formula & symmetry & method & result \\
\hline
GeSi & C2/m & r²SCAN & Pugh's ratio B/G 1.44; longitudinal sound velocity vL 6.35 km/s; shear wave velocity 3.81 km/s; vm 4.22 km/s; Debye temp. 449 K; lower limit of lattice thermal conductivity 0.99 W/(m K) \\
monoclinic Sb4Y3Zr & P2/c & r2SCAN+rVV10 & density of states at the Fermi level 0.30 per eV per atom \\
C15H17N3O & P-1 & r2SCAN+rVV10 & hull distance 157 meV atom⁻¹; atomization energy per atom 4.90 eV/atom; calculated density 1.40 g/cm3 \\
MnCrVO4 & Imma & GW (G0W0 from r2SCAN) & energy separation between the spin-up and spin-down valence band maxima 0.95 eV; abs(E_CBM↑ − E_CBM↓) 1.04 eV; Z factor at the valence band edge 0.64; quasiparticle weight at the conduction band minimum 0.63 \\
monoclinic Bi2Mn3Se2 & C2/m & r²SCAN & occupation n_3d per Mn atom 5.5; occupied Mn 3d band centre relative to EF -3.72 eV; occupation n_6s per Bi atom 1.9; occupied Bi 6s band centre relative to EF -11.28 eV; occupation n_6p per Bi atom 3.6; occupied Bi 6p band centre relative to EF -2.92 eV \\
rhombohedral Ca2Pd2Pt7Sr & R-3m & r²SCAN & occupation n_4d per Pd atom 9.4; occupied Pd 4d band centre relative to EF -2.55 eV; occupation n_5d per Pt atom 9.1; occupied Pt 5d band centre relative to EF -3.31 eV \\
monoclinic Bi2ClInS4 & C2/m & r2SCAN+rVV10 shifted to the HSE06 gap & refractive index at 589 nm nearly normal to the bc plane 3.23; 589 nm refractive index for polarization 6° off the c-axis 3.36; nb(589 nm) 3.40 \\
trigonal CuHg3Pd5 & P-31m & r²SCAN & atomic volume 16.3 Å³ per atom \\